At the PET-OMat-S (machine-learned potential) level, tetragonal Pd6Si (space group P4/mmm, No. 123) shows a unit-cell volume of 108.0 Å³ and a number of formula units Z of 1. According to DFT (LDA), monoclinic VTiO4 (space group Cm, No. 8) has a unit-cell volume (Z = 4) of 267.1 Å³. At the r2SCAN+rVV10 level, tetragonal CdPb2F6 (space group I4/mmm, No. 139) shows a unit-cell volume (Z = 2) of 269.1 Å³. According to PET-MAD-S 1.6 (machine-learned potential), orthorhombic Nb2HfSb (space group Cmcm, No. 63) has a unit-cell volume of 320.5 Å³ and a number of atoms in the cell of 16. According to DFT-r2SCAN, monoclinic Pt4SrSb6 (space group C2/c, No. 15) has a unit-cell volume of 1080 Å³, a number of formula units Z of 4 and a volume per atom of 24.55 Å³. According to DFT-HSE06, monoclinic ordered Ga0.4Al0.6Sb (space group Cm, No. 8) has a unit-cell volume of 584.2 Å³ and a number of atoms in the cell of 20. At the EAM (force field) level, Pt4Ni (space group I4/m) shows a unit-cell volume of 141.2 Å³, a number of formula units Z of 2 and a volume per atom of 14.12 Å³. According to PET-OMat-S (machine-learned potential), Sr2CuO2ClI (space group I4mm) has a unit-cell volume (Z = 2) of 300.1 Å³. According to rev-vdW-DF2, trigonal Pr2CI2 (space group P-3m1, No. 164) has a unit-cell volume of 150.5 Å³ and a number of atoms in the cell of 5. According to MACE-MPA-0 (machine-learned potential), orthorhombic Fe4CaSrAs4 (space group Cmmm, No. 65) has a unit-cell volume of 348.1 Å³ and a number of formula units Z of 2. At the DFT-r2SCAN level, LaMg6Zn4 (space group P-6m2) shows a unit-cell volume (11 atoms) of 225.4 Å³ and a volume per atom of 20.49 Å³. According to SevenNet-0 (machine-learned potential), 4H-SiC (space group P63mc, No. 186) has a unit-cell volume of 83.97 Å³, a number of formula units Z of 4 and a volume per atom of 10.50 Å³. At the MACE-MPA-0 (machine-learned potential) level, Bi2Sb2Se3Te3 (space group Pm) shows a unit-cell volume of 323.0 Å³, a number of formula units Z of 1 and a volume per atom of 32.30 Å³. According to DFT-PBEsol, trigonal B6P3AsSb2 (space group P3m1, No. 156) has a unit-cell volume of 167.8 Å³, a number of atoms in the cell of 12 and a volume per atom of 13.98 Å³. At the DFT-r2SCAN level, orthorhombic ZnCu2GeTe4 (space group Ama2, No. 40) shows a unit-cell volume of 870.6 Å³, a number of formula units Z of 4 and a volume per atom of 27.20 Å³. At the SG4 level, monoclinic InAg3La2 (space group Cm, No. 8) shows a unit-cell volume (12 atoms) of 289.0 Å³. At the DFT-r2SCAN level, hexagonal SnCdSm (space group P-62m, No. 189) shows a unit-cell volume (9 atoms) of 235.4 Å³ and a volume per atom of 26.16 Å³. At the DFT (LDA) level, rhombohedral Ag3Li2NaC6 (space group R32, No. 155) shows a unit-cell volume (hexagonal axes, 36 atoms) of 590.5 Å³. According to r2SCAN+rVV10, monoclinic BiLa3NTe (space group P21/m, No. 11) has a unit-cell volume of 402.4 Å³ and a number of atoms in the cell of 12. According to TM, hexagonal MoNbN2 (space group P-6m2, No. 187) has a unit-cell volume of 41.80 Å³ and a number of formula units Z of 1. At the DFT-r2SCAN level, tetragonal RhSrSi3 (space group I4mm, No. 107) shows a unit-cell volume (Z = 2) of 181.1 Å³. At the MACE-MPA-0 (machine-learned potential) level, tetragonal NbRuPb2O6 (space group I4/m, No. 87) shows a unit-cell volume (Z = 2) of 266.8 Å³. At the DFT-PBEsol level, Sc4Ge7Cl (space group Cmcm) shows a unit-cell volume of 862.1 Å³ and a number of atoms in the cell of 48. According to r2SCAN+rVV10, hexagonal YTbH2I4 (space group P-6m2, No. 187) has a unit-cell volume of 212.6 Å³ and a number of atoms in the cell of 8.